{"compound": "TaNbC", "space_group": "No. 156", "method": "DFT-PBEsol", "formation energy [eV per atom]": -0.61}